LiBa2Ag4Al5 [Amm2] / r2SCAN / L*: 81 / colour parameter a*: 0.00 / CIE b*: 3 / CIE 1976 a,b chroma: 3
Sc3IrO [Cmcm] / r2SCAN / L*: 72 / colour parameter a*: 2 / CIE b*: 10 / CIE 1976 a,b chroma: 10
TaMoAu [P2<sub>1</sub>/m] / r2SCAN / L*: 78 / colour parameter a*: 1 / CIE b*: -3 / CIE 1976 a,b chroma: 3
CaIr<sub>2</sub>SiAs [P4/nmm] / r2SCAN / L*: 78 / colour parameter a*: -1 / CIE b*: 8 / CIE 1976 a,b chroma: 9
HfZr<sub>2</sub>In [P4/mmm] / r2SCAN / L*: 80 / colour parameter a*: 2 / CIE b*: 3 / CIE 1976 a,b chroma: 4
MgPd<sub>4</sub>PtSb [P4/mmm] / r2SCAN / L*: 82 / colour parameter a*: 1 / CIE b*: 2 / CIE 1976 a,b chroma: 2
Sc<sub>2</sub>Pt<sub>9</sub>Bi [P4/mmm] / r2SCAN / L*: 81 / colour parameter a*: 0.00 / CIE b*: -2 / CIE 1976 a,b chroma: 2
Sr<sub>3</sub>ScIn<sub>12</sub> [P4/mmm] / r2SCAN / L*: 91 / colour parameter a*: 0.00 / CIE b*: 4 / CIE 1976 a,b chroma: 4
YCu<sub>6</sub>O<sub>8</sub> [Fm-3m] / r2SCAN / L*: 52 / colour parameter a*: 5 / CIE b*: 2 / CIE 1976 a,b chroma: 5
Sr<sub>2</sub>ScPt<sub>4</sub>Al<sub>3</sub> [P-4m2] / r2SCAN / L*: 78 / colour parameter a*: 6 / CIE b*: 7 / CIE 1976 a,b chroma: 9
Ba<sub>3</sub>Cu<sub>2</sub>As<sub>4</sub> [C2/m] / r²SCAN+rVV10 / L*: 71 / colour parameter a*: -2 / CIE b*: 4 / CIE 1976 a,b chroma: 4
YIr<sub>2</sub>Si<sub>4</sub> [Pnma] / r2SCAN / L*: 71 / colour parameter a*: -1 / CIE b*: -1 / CIE 1976 a,b chroma: 1